Simulation summary

crystal	space group	method	remark	result
MgGaRhO4 (magnesium gallium rhodium oxide)	Imma	r2SCAN	-	low-frequency dielectric constant 9.3
hexagonal TaSi2(10-10)/zircon-type TbVO4(100) interface	-	r²SCAN+rVV10	this method failed a lab check: work of separation	interfacial work of separation 1.57 J m-2